DFT results

With HSE06, we obtain for a random alloy of InRhO3 (space group R-3c) a computed band gap of 2.7 eV. Calculations on Cd2GeSiBi4 (space group I-4, no. 82) (at 3 GPa) with HSE06 yield a V/N of 32 Å^3/atom.